barium yttrium palladium oxide (Ba2YPdO6) (space group Fm-3m, cubic) by DFT (r2SCAN) -> electrons per atom (filled shells, O 2p) 5.0, band centre from the Fermi level (filled shells, O 2p) -1.84 eV
zinc indium tin fluoride (ZnIn2SnF6) (space group R-3, rhombohedral) by DFT (r2SCAN) -> electrons per atom (filled shells, Sn 5s) 1.8, band centre from the valence band top (filled shells, Sn 5s) -4.81 eV, electrons per atom (filled shells, Sn 5p) 1.0, band centre from the valence band top (filled shells, Sn 5p) -3.74 eV, electrons per atom (filled shells, F 2p) 5.6, band centre from the valence band top (filled shells, F 2p) -4.99 eV
gadolinium palladium germanide (GdPdGe) (space group Pmmn, orthorhombic) by DFT (r2SCAN) -> electrons per atom (filled shells, Ge 4s) 1.4, band centre from the Fermi level (filled shells, Ge 4s) -8.84 eV, electrons per atom (filled shells, Ge 4p) 3.0, band centre from the Fermi level (filled shells, Ge 4p) -2.82 eV
Ag3ZnGa7 intermetallic (space group C2/m, monoclinic) by DFT (r2SCAN) -> electrons per atom (filled shells, Ga 4p) 2.2, band centre from the Fermi level (filled shells, Ga 4p) -3.74 eV
barium calcium tin antimonide (Ba2CaSn2Sb4) (space group C2/m, monoclinic) by r2SCAN+rVV10 -> electrons per atom (filled shells, Ba 5p) 6.0, band centre from the Fermi level (filled shells, Ba 5p) -14.58 eV, electrons per atom (filled shells, Sn 5s) 1.7, band centre from the Fermi level (filled shells, Sn 5s) -7.28 eV, electrons per atom (filled shells, Sn 5p) 2.5, electrons per atom (filled shells, Sb 5s) 1.7
YMg8Zn4 intermetallic (space group I4/mmm, tetragonal) by DFT (r2SCAN) -> electrons per atom (filled shells, Y 4d) 3.0, band centre from the Fermi level (filled shells, Y 4d) -1.36 eV, electrons per atom (filled shells, Zn 3d) 10, band centre from the Fermi level (filled shells, Zn 3d) -7.59 eV
sodium thallium titanium bromide (Na2TlTiBr6) (space group P1, triclinic) by r2SCAN+U+rVV10 -> electrons per atom (filled shells, Tl 6s) 1.9, band centre from the valence band top (filled shells, Tl 6s) -4.00 eV, electrons per atom (filled shells, Tl 6p) 0.8, electrons per atom (filled shells, Ti 3d) 2.4, band centre from the valence band top (filled shells, Ti 3d) -2.14 eV, electrons per atom (filled shells, Br 4p) 5.5
Mg3Sn4 intermetallic (space group R-3m, rhombohedral) by DFT (r2SCAN) -> electrons per atom (filled shells, Sn 5s) 1.8, band centre from the Fermi level (filled shells, Sn 5s) -7.05 eV, electrons per atom (filled shells, Sn 5p) 3.1, band centre from the Fermi level (filled shells, Sn 5p) -2.82 eV
Cu(NO3)2 (space group P-1, triclinic) by r2SCAN+U+rVV10 -> electrons per atom (filled shells, Cu 3d) 9.2, band centre from the valence band top (filled shells, Cu 3d) -3.53 eV, electrons per atom (filled shells, N 2p) 1.8, band centre from the valence band top (filled shells, N 2p) -8.28 eV, electrons per atom (filled shells, O 2p) 4.5, band centre from the valence band top (filled shells, O 2p) -3.76 eV
AgFe2Br6Cl2 (space group P-1, triclinic) by r2SCAN+U+rVV10 -> electrons per atom (filled shells, Cl 3p) 5.5, band centre from the valence band top (filled shells, Cl 3p) -1.63 eV
CuZnAl intermetallic (space group P21/m, monoclinic) by DFT (r2SCAN) -> electrons per atom (filled shells, Cu 3d) 9.7, band centre from the Fermi level (filled shells, Cu 3d) -4.12 eV, electrons per atom (filled shells, Zn 3d) 9.9, band centre from the Fermi level (filled shells, Zn 3d) -8.38 eV, electrons per atom (filled shells, Al 3p) 2.9, band centre from the Fermi level (filled shells, Al 3p) -4.66 eV
Mg5Rh4Ag intermetallic (space group P4/mmm, tetragonal) by DFT (r2SCAN) -> electrons per atom (filled shells, Rh 4d) 8.9, band centre from the Fermi level (filled shells, Rh 4d) -1.81 eV, electrons per atom (filled shells, Ag 4d) 9.9, band centre from the Fermi level (filled shells, Ag 4d) -5.44 eV
RhAuBi6 (space group C2/m) by r2SCAN+rVV10 -> electrons per atom (filled shells, Bi 6p) 3.1, band centre from the Fermi level (filled shells, Bi 6p) -2.92 eV
silver gold chloride (AgAuCl4) (space group C2/c, monoclinic) by r2SCAN+rVV10 -> electrons per atom (filled shells, Ag 4d) 9.9, band centre from the valence band top (filled shells, Ag 4d) -1.69 eV, electrons per atom (filled shells, Au 5d) 9.0, band centre from the valence band top (filled shells, Au 5d) -4.50 eV, electrons per atom (filled shells, Cl 3p) 5.4, band centre from the valence band top (filled shells, Cl 3p) -2.91 eV
Y2IrPdIn4 (space group Amm2) by DFT (r2SCAN) -> electrons per atom (filled shells, Y 4d) 2.0, band centre from the Fermi level (filled shells, Y 4d) -2.35 eV, electrons per atom (filled shells, Ir 5d) 8.1, band centre from the Fermi level (filled shells, Ir 5d) -2.36 eV, electrons per atom (filled shells, Pd 4d) 9.3, band centre from the Fermi level (filled shells, Pd 4d) -3.43 eV
ThNiSiH (space group P3m1, trigonal) by DFT (r2SCAN) -> electrons per atom (filled shells, Si 3p) 3.0, band centre from the Fermi level (filled shells, Si 3p) -2.28 eV, electrons per atom (filled shells, H 1s) 1.0, band centre from the Fermi level (filled shells, H 1s) -5.59 eV
gamma-Bi2WO6 by DFT (r2SCAN) -> electrons per atom (filled shells, Bi 6s) 1.8, band centre from the valence band top (filled shells, Bi 6s) -7.89 eV, electrons per atom (filled shells, Bi 6p) 1.3, band centre from the valence band top (filled shells, Bi 6p) -3.30 eV, electrons per atom (filled shells, W 5d) 3.1, band centre from the valence band top (filled shells, W 5d) -4.51 eV
Rb2CaPbBi2 (space group Ibam) by r2SCAN+rVV10 -> electrons per atom (filled shells, Rb 4p) 6.0, band centre from the valence band top (filled shells, Rb 4p) -12.76 eV, electrons per atom (filled shells, Pb 6s) 1.9, band centre from the valence band top (filled shells, Pb 6s) -8.26 eV, electrons per atom (filled shells, Pb 6p) 2.2, electrons per atom (filled shells, Bi 6s) 1.8
Li2Tl2USe4 (space group C2/m) by r2SCAN+rVV10 -> electrons per atom (filled shells, Tl 6s) 1.9, band centre from the valence band top (filled shells, Tl 6s) -4.88 eV, electrons per atom (filled shells, Tl 6p) 1.0, electrons per atom (filled shells, U 6d) 2.4, electrons per atom (filled shells, U 5f) 2.9, band centre from the valence band top (filled shells, U 5f) -0.85 eV
CsRb2PuF6 (space group P21/c) by r2SCAN+U -> electrons per atom (filled shells, Cs 5p) 5.9, band centre from the valence band top (filled shells, Cs 5p) -8.92 eV, electrons per atom (filled shells, Rb 4p) 6.0, band centre from the valence band top (filled shells, Rb 4p) -11.36 eV, electrons per atom (filled shells, Pu 6d) 1.0, band centre from the valence band top (filled shells, Pu 6d) -5.55 eV
Co3OF5 (space group Amm2, orthorhombic) by r2SCAN+U -> electrons per atom (filled shells, Co 3d) 7.0, band centre from the valence band top (filled shells, Co 3d) -3.09 eV, electrons per atom (filled shells, O 2p) 5.0, band centre from the valence band top (filled shells, O 2p) -2.90 eV, electrons per atom (filled shells, F 2p) 5.7, band centre from the valence band top (filled shells, F 2p) -4.52 eV
Ba3NiSb2O9 (space group P63mc) by r2SCAN+U -> electrons per atom (filled shells, Sb 5p) 1.1, band centre from the valence band top (filled shells, Sb 5p) -4.90 eV, electrons per atom (filled shells, O 2p) 5.2, band centre from the valence band top (filled shells, O 2p) -2.28 eV
scandium titanium antimonide (Sc3TiSb4) (space group Cmmm, orthorhombic) by DFT (r2SCAN) -> electrons per atom (filled shells, Sb 5p) 4.0, band centre from the Fermi level (filled shells, Sb 5p) -2.83 eV
cesium hafnium sulfide (CsHfS3) (space group C2/c, monoclinic) by r2SCAN+rVV10 -> electrons per atom (filled shells, Cs 5p) 6.0, band centre from the valence band top (filled shells, Cs 5p) -7.86 eV, electrons per atom (filled shells, Hf 5d) 2.6, electrons per atom (filled shells, S 3p) 4.7, band centre from the valence band top (filled shells, S 3p) -2.29 eV
LaYCo2 intermetallic (space group Pmc21, orthorhombic) by DFT (r2SCAN) -> electrons per atom (filled shells, Co 3d) 7.8, band centre from the Fermi level (filled shells, Co 3d) -2.22 eV
CsRb(BF4)2 (space group R-3m, rhombohedral) by DFT (r2SCAN) -> electrons per atom (filled shells, Cs 5p) 6.0, band centre from the valence band top (filled shells, Cs 5p) -3.45 eV, electrons per atom (filled shells, Rb 4p) 6.0, band centre from the valence band top (filled shells, Rb 4p) -5.89 eV, electrons per atom (filled shells, B 2p) 0.8, band centre from the valence band top (filled shells, B 2p) -3.88 eV
BaAu5Ga2 intermetallic (space group Immm, orthorhombic) by DFT (r2SCAN) -> electrons per atom (filled shells, Ga 4p) 2.5, band centre from the Fermi level (filled shells, Ga 4p) -3.34 eV
barium palladium gold nitride (Ba5PdAu2N) (space group Cmc21, orthorhombic) by DFT (r2SCAN) -> electrons per atom (filled shells, Ba 5p) 6.0, band centre from the Fermi level (filled shells, Ba 5p) -13.99 eV, electrons per atom (filled shells, Pd 4d) 9.7, band centre from the Fermi level (filled shells, Pd 4d) -2.79 eV, electrons per atom (filled shells, Au 5d) 9.9, band centre from the Fermi level (filled shells, Au 5d) -4.58 eV
WCr intermetallic (space group Imma, orthorhombic) by DFT (r2SCAN) -> electrons per atom (filled shells, W 5d) 4.9, band centre from the Fermi level (filled shells, W 5d) -2.98 eV, electrons per atom (filled shells, Cr 3d) 5.1, band centre from the Fermi level (filled shells, Cr 3d) -2.28 eV
La3Cu4Sn2Ge2 (space group Immm) by DFT (r2SCAN) -> electrons per atom (filled shells, La 5d) 2.3, band centre from the Fermi level (filled shells, La 5d) -2.36 eV, electrons per atom (filled shells, La 4f) 0.2, band centre from the Fermi level (filled shells, La 4f) -1.64 eV, electrons per atom (filled shells, Cu 3d) 9.7, band centre from the Fermi level (filled shells, Cu 3d) -2.90 eV
thallium manganese telluride (Tl2Mn3Te6) (space group C2/m, monoclinic) by r2SCAN+rVV10 -> electrons per atom (filled shells, Tl 6s) 1.8, band centre from the Fermi level (filled shells, Tl 6s) -5.29 eV, electrons per atom (filled shells, Tl 6p) 1.3, electrons per atom (filled shells, Mn 3d) 5.4, band centre from the Fermi level (filled shells, Mn 3d) -3.51 eV, electrons per atom (filled shells, Te 5s) 1.8
Y2CoSn2 intermetallic (space group C2/m, monoclinic) by DFT (r2SCAN) -> electrons per atom (filled shells, Sn 5p) 3.1, band centre from the Fermi level (filled shells, Sn 5p) -2.61 eV